Simulation summary

[strained cells' stresses (r²SCAN)] cubic Al1 Au1 Ti1 (space group F-43m), temperature: 300, bands: hse06, carriers: electrons, doping: 19: longitudinal modulus used as AMSET input = 213 GPa
[strained cells' stresses (r²SCAN)] orthorhombic Ga1 Mg2 N4 P1 (space group Pmn21): longitudinal modulus used as AMSET input = 291 GPa